{"compound": "Pb3GeSe4", "space_group": "R-3m", "method": "LDA", "remark": "doubtful: it includes the strain energy of another functional's geometry", "energy relative to the ordered Pm structure [meV atom⁻¹]": -4.198}